Calculated properties

[r2SCAN, static, by perturbation theory] cubic CsLiMoO₄: static Kurtz–Perry effective NLO coefficient d_KP = 1.15 pm/V, maximum static SHG coefficient for parallel polarizations = 1.57 pm/V
[r2SCAN, static, by perturbation theory] NaLiTe₂O₆ (space group R3, #146): static Kurtz–Perry effective NLO coefficient d_KP = 31.32 pm/V, maximum static SHG coefficient for parallel polarizations = 41.58 pm/V